Simulation summary

r²SCAN run on TaPtGa [Cmcm] finished: unit cell volume = 374.6 Å³, number of atoms in the cell = 24
r²SCAN+D4 run on Zr4O2N3F3 [P1] finished: unit cell volume = 148.4 Å³, number of formula units Z = 1, volume per atom = 12.37 Å³
GGA-PBEsol run on NbO2 [Fm-3m] finished: unit cell volume (12 atoms) = 120.8 Å³, volume per atom = 10.07 Å³
rigid-ion Morse (force field) run on pyrochlore Sc2Si2O7 [Fd-3m] finished: unit cell volume (Z = 8) = 852.7 Å³
HSE run on Au2InAlS2Se2 [C2] finished: unit cell volume = 408.2 Å³, number of formula units Z = 2
TM run on Sr2Pt3Zn [R-3m] finished: unit cell volume (hexagonal axes) = 351.2 Å³, number of atoms in the cell = 18
r²SCAN+rVV10 run on CsCu2TaSe4 [Ama2] finished: unit cell volume = 868.2 Å³, number of formula units Z = 4
LDA run on Al2AsP [P-4m2] finished: unit cell volume = 85.28 Å³, number of formula units Z = 1
r²SCAN run on MoSiSb [P4/nmm] finished: unit cell volume = 105.1 Å³, number of formula units Z = 2
r²SCAN run on RuB2 [R-3m] finished: unit cell volume (hexagonal axes, Z = 3) = 80.10 Å³, volume per atom = 8.900 Å³
r²SCAN+rVV10 run on MgNiAl6V8O32 [R3] finished: unit cell volume (hexagonal axes) = 1699 Å³, number of formula units Z = 3, volume per atom = 11.80 Å³
r²SCAN run on Cs2CaHfO4 [I-4] finished: unit cell volume (16 atoms) = 359.7 Å³
PET-OMat-S (machine-learned potential) run on CsInCl3 [P6_3/mmc] finished: unit cell volume = 349.6 Å³, number of formula units Z = 2, volume per atom = 34.96 Å³
r²SCAN run on Li2ZrO3 [Cmcm] finished: unit cell volume (24 atoms) = 238.8 Å³
LDA run on LiScO2 [P6_3/mmc] finished: unit cell volume = 96.22 Å³, number of atoms in the cell = 8, volume per atom = 12.03 Å³
MACE-MPA-0 (machine-learned potential) run on Fe2SnSi [P4/mmm] finished: unit cell volume = 50.77 Å³, number of atoms in the cell = 4